{"formula": "Ta5Cu", "sg": "C2/m", "xc": "DFT-r2SCAN", "volume-normalised absorption cross-section of a small spherical particle in water over 400–700 nm [μm²/μm³]": 14, "volume-normalised absorption cross-section of a small spherical particle in water over 700–1350 nm [μm²/μm³]": 3.7}
{"formula": "Zn3Ga3Al", "sg": "P63/m", "xc": "DFT-r2SCAN", "volume-normalised absorption cross-section of a small spherical particle in water over 400–700 nm [μm²/μm³]": 1.4, "volume-normalised absorption cross-section of a small spherical particle in water over 700–1350 nm [μm²/μm³]": 0.38}
{"formula": "La6Mg5Bi", "sg": "Cmmm", "xc": "DFT-r2SCAN", "volume-normalised absorption cross-section of a small spherical particle in water over 400–700 nm [μm²/μm³]": 20, "volume-normalised absorption cross-section of a small spherical particle in water over 700–1350 nm [μm²/μm³]": 4.5}
{"formula": "La3Ge4", "sg": "Cmcm", "xc": "DFT-r2SCAN", "volume-normalised absorption cross-section of a small spherical particle in water over 400–700 nm [μm²/μm³]": 13, "volume-normalised absorption cross-section of a small spherical particle in water over 700–1350 nm [μm²/μm³]": 3.9}
{"formula": "Y6Ru2Ag", "sg": "Immm", "xc": "DFT-r2SCAN", "volume-normalised absorption cross-section of a small spherical particle in water over 400–700 nm [μm²/μm³]": 16, "volume-normalised absorption cross-section of a small spherical particle in water over 700–1350 nm [μm²/μm³]": 5.2}
{"formula": "BaMg2Ag2In2", "sg": "R-3m", "xc": "DFT-r2SCAN", "volume-normalised absorption cross-section of a small spherical particle in water over 400–700 nm [μm²/μm³]": 21, "volume-normalised absorption cross-section of a small spherical particle in water over 700–1350 nm [μm²/μm³]": 5.9}
{"formula": "ordered Ta0.75Nb0.25Mn", "sg": "Pmmm", "xc": "DFT-r2SCAN", "volume-normalised absorption cross-section of a small spherical particle in water over 400–700 nm [μm²/μm³]": 6.7, "volume-normalised absorption cross-section of a small spherical particle in water over 700–1350 nm [μm²/μm³]": 1.9}
{"formula": "CaGa2Bi", "sg": "P4/mmm", "xc": "DFT-r2SCAN", "volume-normalised absorption cross-section of a small spherical particle in water over 400–700 nm [μm²/μm³]": 11, "volume-normalised absorption cross-section of a small spherical particle in water over 700–1350 nm [μm²/μm³]": 2.5}
{"formula": "TmCoC2", "sg": "Amm2", "xc": "DFT-r2SCAN", "volume-normalised absorption cross-section of a small spherical particle in water over 400–700 nm [μm²/μm³]": 12, "volume-normalised absorption cross-section of a small spherical particle in water over 700–1350 nm [μm²/μm³]": 8.8}
{"formula": "Hf2TaRu5B2", "sg": "P4/mbm", "xc": "DFT-r2SCAN", "volume-normalised absorption cross-section of a small spherical particle in water over 400–700 nm [μm²/μm³]": 6.4, "volume-normalised absorption cross-section of a small spherical particle in water over 700–1350 nm [μm²/μm³]": 2.2}
{"formula": "Pt5CuSi", "sg": "P4/mmm", "xc": "DFT-r2SCAN", "volume-normalised absorption cross-section of a small spherical particle in water over 400–700 nm [μm²/μm³]": 17, "volume-normalised absorption cross-section of a small spherical particle in water over 700–1350 nm [μm²/μm³]": 4.1}
{"formula": "La2Ru", "sg": "Pnma", "xc": "DFT-r2SCAN", "volume-normalised absorption cross-section of a small spherical particle in water over 400–700 nm [μm²/μm³]": 11, "volume-normalised absorption cross-section of a small spherical particle in water over 700–1350 nm [μm²/μm³]": 5.5}
{"formula": "ErMnGe", "sg": "Pnma", "xc": "DFT-r2SCAN", "volume-normalised absorption cross-section of a small spherical particle in water over 400–700 nm [μm²/μm³]": 15, "volume-normalised absorption cross-section of a small spherical particle in water over 700–1350 nm [μm²/μm³]": 5.3}
{"formula": "CrCo7", "sg": "P-6m2", "xc": "DFT-r2SCAN", "volume-normalised absorption cross-section of a small spherical particle in water over 400–700 nm [μm²/μm³]": 8.9, "volume-normalised absorption cross-section of a small spherical particle in water over 700–1350 nm [μm²/μm³]": 2.8}
{"formula": "CrCo2Ni9", "sg": "P4/mmm", "xc": "DFT-r2SCAN", "volume-normalised absorption cross-section of a small spherical particle in water over 400–700 nm [μm²/μm³]": 12, "volume-normalised absorption cross-section of a small spherical particle in water over 700–1350 nm [μm²/μm³]": 3.1}
{"formula": "Ni2ZrSi", "sg": "P63/mmc", "xc": "DFT-r2SCAN", "volume-normalised absorption cross-section of a small spherical particle in water over 400–700 nm [μm²/μm³]": 11, "volume-normalised absorption cross-section of a small spherical particle in water over 700–1350 nm [μm²/μm³]": 6.1}
{"formula": "LaMnGe3", "sg": "P63/mmc", "xc": "DFT-r2SCAN", "volume-normalised absorption cross-section of a small spherical particle in water over 400–700 nm [μm²/μm³]": 12, "volume-normalised absorption cross-section of a small spherical particle in water over 700–1350 nm [μm²/μm³]": 5.0}
{"formula": "TiCrAl6", "sg": "P4/mmm", "xc": "DFT-r2SCAN", "volume-normalised absorption cross-section of a small spherical particle in water over 400–700 nm [μm²/μm³]": 12, "volume-normalised absorption cross-section of a small spherical particle in water over 700–1350 nm [μm²/μm³]": 4.4}
{"formula": "La4Pt2Au", "sg": "I41/amd", "xc": "DFT-r2SCAN", "volume-normalised absorption cross-section of a small spherical particle in water over 400–700 nm [μm²/μm³]": 32, "volume-normalised absorption cross-section of a small spherical particle in water over 700–1350 nm [μm²/μm³]": 4.6}
{"formula": "BaAu3Zn2", "sg": "Cmcm", "xc": "DFT-r2SCAN", "volume-normalised absorption cross-section of a small spherical particle in water over 400–700 nm [μm²/μm³]": 23, "volume-normalised absorption cross-section of a small spherical particle in water over 700–1350 nm [μm²/μm³]": 4.6}
{"formula": "Cu7Ag", "sg": "Fm-3m", "xc": "DFT-r2SCAN", "volume-normalised absorption cross-section of a small spherical particle in water over 400–700 nm [μm²/μm³]": 29, "volume-normalised absorption cross-section of a small spherical particle in water over 700–1350 nm [μm²/μm³]": 0.97}
{"formula": "La4Rh7P6", "sg": "Im-3m", "xc": "DFT-r2SCAN", "volume-normalised absorption cross-section of a small spherical particle in water over 400–700 nm [μm²/μm³]": 16, "volume-normalised absorption cross-section of a small spherical particle in water over 700–1350 nm [μm²/μm³]": 5.9}
{"formula": "Y4AlSe2", "sg": "Cmcm", "xc": "r²SCAN+rVV10", "volume-normalised absorption cross-section of a small spherical particle in water over 400–700 nm [μm²/μm³]": 23, "volume-normalised absorption cross-section of a small spherical particle in water over 700–1350 nm [μm²/μm³]": 8.4}
{"formula": "La2RhIr", "sg": "Amm2", "xc": "DFT-r2SCAN", "volume-normalised absorption cross-section of a small spherical particle in water over 400–700 nm [μm²/μm³]": 12, "volume-normalised absorption cross-section of a small spherical particle in water over 700–1350 nm [μm²/μm³]": 3.2}
{"formula": "NiRuGe", "sg": "Cm", "xc": "DFT-r2SCAN", "volume-normalised absorption cross-section of a small spherical particle in water over 400–700 nm [μm²/μm³]": 15, "volume-normalised absorption cross-section of a small spherical particle in water over 700–1350 nm [μm²/μm³]": 4.2}
{"formula": "Ca2Rh4Sn3", "sg": "Cmce", "xc": "DFT-r2SCAN", "volume-normalised absorption cross-section of a small spherical particle in water over 400–700 nm [μm²/μm³]": 22, "volume-normalised absorption cross-section of a small spherical particle in water over 700–1350 nm [μm²/μm³]": 5.3}
{"formula": "Ti4SnP2S", "sg": "P-6m2", "xc": "DFT-r2SCAN", "volume-normalised absorption cross-section of a small spherical particle in water over 400–700 nm [μm²/μm³]": 18, "volume-normalised absorption cross-section of a small spherical particle in water over 700–1350 nm [μm²/μm³]": 5.1}
{"formula": "ordered ZnIn0.5Al0.5", "sg": "R-3m", "xc": "DFT-r2SCAN", "volume-normalised absorption cross-section of a small spherical particle in water over 400–700 nm [μm²/μm³]": 3.8, "volume-normalised absorption cross-section of a small spherical particle in water over 700–1350 nm [μm²/μm³]": 1.9}
{"formula": "SrZnSi", "sg": "P-6m2", "xc": "DFT-r2SCAN", "volume-normalised absorption cross-section of a small spherical particle in water over 400–700 nm [μm²/μm³]": 15, "volume-normalised absorption cross-section of a small spherical particle in water over 700–1350 nm [μm²/μm³]": 3.2}
{"formula": "LaScGaAl", "sg": "F-43m", "xc": "DFT-r2SCAN", "volume-normalised absorption cross-section of a small spherical particle in water over 400–700 nm [μm²/μm³]": 13, "volume-normalised absorption cross-section of a small spherical particle in water over 700–1350 nm [μm²/μm³]": 3.4}
{"formula": "Na3Cu4S4", "sg": "Pbam", "xc": "DFT-r2SCAN", "volume-normalised absorption cross-section of a small spherical particle in water over 400–700 nm [μm²/μm³]": 6.1, "volume-normalised absorption cross-section of a small spherical particle in water over 700–1350 nm [μm²/μm³]": 10}
{"formula": "ErIrGe2", "sg": "Immm", "xc": "DFT-r2SCAN", "volume-normalised absorption cross-section of a small spherical particle in water over 400–700 nm [μm²/μm³]": 13, "volume-normalised absorption cross-section of a small spherical particle in water over 700–1350 nm [μm²/μm³]": 7.5}